Calculated properties

| Crystal | Space group | Functional | Result |
|---|---|---|---|
| Ce6MnSi2S14 | P3 | DFT-r2SCAN | average electron effective mass 17.00 m_0 |
| PdNiAg₂F₆ | P1̄, triclinic | r2SCAN+U | average volume per atom 13.4 Å³ per atom |